## Mg2SnO4 (P4_122, no. 91), holes in the valence band
r²SCAN+SOC results
S at carrier concentration 1e+18 cm⁻³ and T = 600 K: 797 μV K⁻¹
S at carrier concentration 1e+19 cm⁻³ and T = 600 K: 599 μV K⁻¹
S at carrier concentration 1e+20 cm⁻³ and T = 600 K: 402 μV K⁻¹
S at carrier concentration 1e+21 cm⁻³ and T = 600 K: 212 μV K⁻¹

## sinoite (Si2ON2), antisite N on the Si sublattice (N_Si)
r²SCAN with HSE06 band edges results
trap level Et − Ev (+/0): 2.05 eV
trap depth Ec − Et (+/0): 4.56 eV
trap level Et − Ev (0/-): 3.36 eV
trap depth Ec − Et (0/-): 3.24 eV
trap level Et − Ev (-/2-): 3.73 eV
trap depth Ec − Et (-/2-): 2.88 eV

## Ba3In2O5F2 (I4/mmm, no. 139), free carriers (electrons)
r²SCAN+SOC results
S at carrier concentration 1e+18 cm⁻³ and T = 900 K: -526 μV K⁻¹
S at carrier concentration 1e+19 cm⁻³ and T = 900 K: -330 μV K⁻¹
S at carrier concentration 1e+20 cm⁻³ and T = 900 K: -145 μV K⁻¹

## BaMo3O10 (P2_1/c, no. 14), interstitial Mo (Mo_i), under the most favorable growth conditions for the defect
r²SCAN with HSE06 band edges results
E_f(q = +6, EF = E_VBM): -11.34 eV
E_f(q = +5, EF = E_VBM): -9.84 eV
E_f(q = +3, EF = E_VBM): -4.55 eV
E_f(q = +2, EF = E_VBM): -1.84 eV

## Ca3AuSn3Ge2 (P-62m)
r²SCAN results
Ge 4s electron count per atom (filled states): 1.6
occupied Ge 4s band centre relative to EF: -8.38 eV
Ge 4p electron count per atom (filled states): 3.4
occupied Ge 4p band centre relative to EF: -2.55 eV

## Co2Rh5Pt2 (C2/m)
r²SCAN+SOC results
magnetic anisotropy energy density: 2.30 MJ/m³
magnetocrystalline anisotropy (MCA): 0.88 meV per magnetic atom
anisotropy field Ba: 7.9 T
hardness parameter κ: 2.32
theoretical maximum energy product: 106 kJ/m³
magnetization due to electron spin: 0.73 T

## Sc2FeIr5B2 (P4/mbm)
r²SCAN results
bulk modulus B0: 251 GPa

## NbAg3 (P4/nmm, no. 129), -1.5% uniaxial deformation along [001]
r²SCAN-L results
density of states within about 0.2 eV of the Fermi energy: 0.454 states/eV per atom

## Ba2Pt3O8 (C2/m, no. 12), (1 1 1)-oriented surface, outermost layer O, subsurface PtO, from the bulk band edges
HSE results
surface ionization energy: 5.18 eV

## Ni5Ge (Cmmm, no. 65)
GGA-PBEsol results
mean atomic volume: 10.7 Å3/atom

## Sc4Ru2PtSn (R-3m, no. 166)
r²SCAN results
Sn 5s electron count per atom (filled states): 1.4
occupied Sn 5s band centre relative to EF: -8.42 eV
Sn 5p electron count per atom (filled states): 3.1
occupied Sn 5p band centre relative to EF: -3.24 eV

## LiC5H3O2N4·2H2O (P1, no. 1), holes in the valence band
HSE06+SOC results
remark: The holes are so heavy that they may hop rather than move in bands, which the calculation assumes
S at carrier concentration 1e+18 cm⁻³ and T = 600 K: 774 μV K⁻¹
S at carrier concentration 1e+19 cm⁻³ and T = 600 K: 575 μV K⁻¹
S at carrier concentration 1e+20 cm⁻³ and T = 600 K: 377 μV K⁻¹
S at carrier concentration 1e+21 cm⁻³ and T = 600 K: 176 μV K⁻¹